Formula; Symmetry; Method; Result
AsGaY2; Cmcm, No. 63; r2SCAN; "elastic tensor component C44 41.0 GPa; elastic tensor component C55 78.2 GPa; elastic tensor component C66 41.1 GPa"
CuF6Te; P-1, No. 2; r2SCAN; "shortest Cu–F distance 1.94 Å; shortest Te–F distance 2.03 Å"
BeCu2GeTe4; I-4, No. 82; r²SCAN+rVV10 and r²SCAN; "maximum longitudinal piezoelectric stress coefficient 0.11 C/m²; largest longitudinal piezoelectric modulus d 1.4 pC/N; highest shear-mode piezoelectric charge coefficient 2.8 pC/N; hydrostatic piezoelectric strain coefficient (magnitude) 0.0 pC/N; highest longitudinal piezoelectric coefficient g 10.0 mV m/N; maximum piezoelectric coupling k² for the thickness mode 0.1 %"
K2NaGdF6; Fm-3m; r²SCAN shifted to the HSE06 gap; "static refractive index n(0) 1.41; ion-clamped dielectric constant 1.98; refractive index n (λ = 589 nm) 1.41; Abbe number V_d 99; direct absorption onset at α = 1 μm⁻¹ 8.36 eV; computed blueshift of the absorption onset from the bandgap 0.31 eV"
CrTiO3(OH); Pmc21; r²SCAN+U shifted to the HSE06 gap; "direct absorption onset at α = 1 μm⁻¹ 3.72 eV; computed blueshift of the absorption onset from the bandgap 0.20 eV; direct absorption onset at α = 10 μm⁻¹ 4.20 eV; α_dir(589 nm) 0.00 per μm; maximum theoretical PV efficiency for a 0.5-micrometer-thick absorber (direct absorption only) 0.6 %"
Fm-3m CaF2(111) on Fm-3m NaF(100); -; r²SCAN+rVV10; "interface separation energy 0.435 J/m^2; closest atomic contact across the interface 2.23 Å; interface dipole 0.532 eV"
LaNi2Y2; C2/c, No. 15; r2SCAN; "unscreened free-carrier plasma energy ħω_p 2.39 eV; unscreened plasma energy (minimum over polarisation directions) 2.06 eV; ħω of the lowest plasmon 11.79 eV; Q_LSP (−ε′/ε″) at 633 nm 0.04; total solar absorptance of an opaque surface 42 %; light transmittance τ_v of a 10 nm layer 23 %"
Cl4LiRbSr; P21/m, No. 11; r²SCAN+rVV10; computed band gap E_g 5.70 eV